Computed values

Task: estimate the HSE06 result for F on N's site next to Zn on Ga's site in wurtzite GaN (P63mc).
Answer: pairing energy (EF at the VBM, isolated defects minus complex) 1.20 eV, pairing energy (EF at midgap, isolated defects minus complex) 1.54 eV, pairing energy (EF at the CBM, isolated defects minus complex) 0.60 eV and pairing energy (neutral defects, isolated defects minus complex) 3.37 eV

Task: estimate the HSE06 result for Al on B's site next to Al on B's site in h-BN (P63/mmc) (remark: Al_B–Al_B(0) has rearranged away from the named sites).
Answer: pairing energy ((Al_{B}-Al_{B})⁰ formed from Al_{B}⁰ + Al_{B}⁰, isolated defects minus complex) 0.44 eV

Q: What does HSE06 give for the Sc-Al pair (Sc_{Zr}–Al_{Zr}) in m-zirconia (remark: the host may rearrange around Al_Zr–Sc_Zr(0))?
A: The pairing energy (neutral defects, isolated defects minus complex) is 1.13 eV.

Task: estimate the PBE0 result for the F-In pair (F_{i}–In_{Hf}) in monoclinic hafnium oxide (remark: In_Hf–F_i can rearrange into a lower defect; F_i can rearrange into a lower defect).
Answer: pairing energy ((In_{Hf}-F_{i})⁻² formed from In_{Hf}⁻¹ + F_{i}⁻¹, isolated defects minus complex) -0.06 eV

Q: What does HSE06 give for the vacancy-Zn pair (V_{In}–Zn_{Ga}) in CuAu-I ordered In0.5Ga0.5As (atomically ordered alloy) (remark: Zn_Ga–v_In(0) can rearrange into a lower defect; the host may rearrange around Zn_Ga–v_In(0); v_In can rearrange into a lower defect)?
A: The pairing energy ((Zn_{Ga}-V_{In})⁰ formed from Zn_{Ga}⁻¹ + V_{In}⁰ + h⁺, isolated defects minus complex) is 1.00 eV.

Task: estimate the r2SCAN result for the Fe-Cl pair (Fe_{Ga}–Cl_{O}) in monoclinic gallium oxide.
Answer: pairing energy ((Cl_{O}-Fe_{Ga})⁺¹ formed from Cl_{O}⁺¹ + Fe_{Ga}⁰, isolated defects minus complex) 0.07 eV and pairing energy ((Cl_{O}-Fe_{Ga})⁰ formed from Cl_{O}⁺¹ + Fe_{Ga}⁻¹, isolated defects minus complex) 0.80 eV

Task: estimate the HSE06 result for the F-B pair (F_{i}–B_{Si}) in zinc-blende Si0.5Ge0.5 (atomically ordered alloy) (remark: B_Si–F_i(0) can rearrange into a lower defect; B_Si–F_i can rearrange into a lower defect; B_Si(-1) can rearrange into a lower defect; F_i(+1) can rearrange into a lower defect; F_i can rearrange into a lower defect).
Answer: pairing energy (EF at the VBM, isolated defects minus complex) 0.51 eV

Q: What does HSE06 give for the H-H pair (H_{i}–H_{i}) in cubic indium oxide?
A: The pairing energy ((H_{i}-H_{i})⁺² formed from H_{i}⁺¹ + H_{i}⁺¹, isolated defects minus complex) is -0.29 eV.

Q: What does HSE06 give for the Sc-Cl pair (Sc_{Si}–Cl_{C}) in 4H-silicon carbide?
A: The pairing energy ((Cl_{C}-Sc_{Si})⁺² formed from Cl_{C}⁺³ + Sc_{Si}⁻¹, isolated defects minus complex) is 2.25 eV, the pairing energy ((Cl_{C}-Sc_{Si})⁺¹ formed from Cl_{C}⁺² + Sc_{Si}⁻¹, isolated defects minus complex) is 1.86 eV, the pairing energy ((Cl_{C}-Sc_{Si})⁰ formed from Cl_{C}⁺¹ + Sc_{Si}⁻¹, isolated defects minus complex) is 1.40 eV, the pairing energy ((Cl_{C}-Sc_{Si})⁻¹ formed from Cl_{C}⁰ + Sc_{Si}⁻¹, isolated defects minus complex) is 0.96 eV and the pairing energy ((Cl_{C}-Sc_{Si})⁻² formed from Cl_{C}⁻¹ + Sc_{Si}⁻¹, isolated defects minus complex) is 0.74 eV.

Q: What does r2SCAN give for the vacancy-Ti pair (V_{O}–Ti_{Hf}) in hafnium silicate (I41/amd)?
A: The pairing energy ((Ti_{Hf}-V_{O})⁺² formed from Ti_{Hf}⁰ + V_{O}⁺², isolated defects minus complex) is 0.42 eV, the pairing energy ((Ti_{Hf}-V_{O})⁺¹ formed from Ti_{Hf}⁰ + V_{O}⁺¹, isolated defects minus complex) is 0.55 eV, the pairing energy ((Ti_{Hf}-V_{O})⁰ formed from Ti_{Hf}⁰ + V_{O}⁰, isolated defects minus complex) is 0.42 eV, the pairing energy ((Ti_{Hf}-V_{O})⁻¹ formed from Ti_{Hf}⁻¹ + V_{O}⁰, isolated defects minus complex) is 0.31 eV and the pairing energy ((Ti_{Hf}-V_{O})⁻² formed from Ti_{Hf}⁻² + V_{O}⁰, isolated defects minus complex) is 1.04 eV.

Q: What does PBE0 give for the B-B pair (B_{Be}–B_{Be}) in wurtzite beryllium oxide (P63mc) (remark: B_Be–B_Be(-6) has rearranged away from the named sites; some electrons of B_Be–B_Be(-6) may be the host's own; B_Be–B_Be(-6) may not be converged)?
A: The pairing energy ((B_{Be}-B_{Be})⁻⁶ formed from B_{Be}⁻³ + B_{Be}⁻³, isolated defects minus complex) is 1.41 eV.

Q: What does HSE06 give for the S-Ge pair (S_{O}–Ge_{Si}) in α-quartz silica (remark: Ge_Si–S_O(+3) may not be converged; the host may rearrange around Ge_Si–S_O(+3); S_O(+2) may not be converged; the host may rearrange around S_O(+2))?
A: The pairing energy (EF at the VBM, isolated defects minus complex) is 1.34 eV.

Task: estimate the HSE06 result for the Zn-Sn pair (Zn_{Ga}–Sn_{Ga}) in zinc-blende gallium arsenide (F-43m).
Answer: pairing energy ((Sn_{Ga}-Zn_{Ga})⁰ formed from Sn_{Ga}⁺¹ + Zn_{Ga}⁻¹, isolated defects minus complex) 0.29 eV